We ran r²SCAN on tetragonal PtRh2Fe (space group P4/mmm, no. 123) and found that its magnetic moment is 1.06 μB/atom. We ran r²SCAN on orthorhombic AlGa2Sr6 (space group Immm, no. 71) and found that its magnetic moment is 0.05 μB/atom. When monoclinic AuMgSr4 (space group P2_1/m, no. 11) is calculated with r²SCAN, the magnetic moment is 0.05 μB/atom. When trigonal TaMo2VTe8 (space group P3m1, no. 156) is calculated with r²SCAN, the magnetic moment is 0.14 μB/atom. We ran r2SCAN+U on cubic Pu3CaK4O12 (space group Im-3m, no. 229) and found that its magnetic moment is 0.30 μB/atom. We ran vdW-DF2 on tetragonal AlTiRu (space group I4mm, no. 107) (under +4.5% shear between [110] and [001]) and found that its magnetic moment is 0.10 μB/atom. We ran r²SCAN on monoclinic VPuTlO6 (space group C2, no. 5) and found that its magnetic moment is 0.22 μB/atom. When Ti3Ir2Pt (space group Cmmm) is calculated with r²SCAN, the magnetic moment is 0.00 μB/atom. When UZr3C4 (space group Cmmm) is calculated with r²SCAN (remark: the magnetic order is undecided), the magnetic moment is 0.00 μB/atom. When orthorhombic Co2CaO4 (space group Pmmn, no. 59) is calculated with GGA-PBEsol, the magnetic moment is 0.00 μB/atom. We ran GGA-PBEsol on tetragonal Al2Pt5Ni (space group I4/mmm, no. 139) and found that its magnetic moment is 0.06 μB/atom. We ran r2SCAN+U+rVV10 on triclinic NiTl2As2O6 (space group P-1, no. 2) and found that its magnetic moment is 0.00 μB/atom. We ran r²SCAN on ScHf5C6 (space group P4/mmm) and found that its magnetic moment is 0.00 μB/atom. We ran HSE on In6MoO12 (space group R-3) and found that its magnetic moment is 0.00 μB/atom. We ran r2SCAN+rVV10 on orthorhombic SnZr3C (space group Cmcm, no. 63) and found that its magnetic moment is 0.00 μB/atom. When tetragonal KO2 is calculated with B3LYP (remark: in its own antiferromagnetic order), the magnetic moment is 0.00 μB/atom. When monoclinic PuO2(O2)·4H2O (space group C2/c, no. 15) is calculated with r2SCAN+rVV10, the magnetic moment is 0.12 μB/atom. We ran r²SCAN on rhombohedral Fe2Y5B6 (space group R-3m, no. 166) and found that its magnetic moment is 0.00 μB/atom. When orthorhombic GaCa2Sr (space group Cmcm, no. 63) is calculated with r²SCAN, the magnetic moment is 0.23 μB/atom. When hexagonal CuIrTi (space group P6_3/mmc, no. 194) is calculated with r²SCAN, the magnetic moment is 0.00 μB/atom. When BiV3O9 (space group C2/m) is calculated with r²SCAN, the magnetic moment is 0.00 μB/atom. When cubic SnMg2 is calculated with r²SCAN, the magnetic moment is 0.00 μB/atom. When orthorhombic Pb2HgLi (space group Pmmm, no. 47) is calculated with r²SCAN, the magnetic moment is 0.00 μB/atom. When Ru2Y2O7 pyrochlore is calculated with r²SCAN, the magnetic moment is 0.00 μB/atom.